Calculated properties

Sc3Al2GaN6 (C2/m) by MACE-MPA-0 (machine-learned potential) -> volume of the conventional unit cell 250.4 Å³, number of atoms in the cell 24
CuO (copper(II) oxide) (P42/mmc) by MS1 -> unit-cell volume 43.74 Å³, number of atoms in the cell 4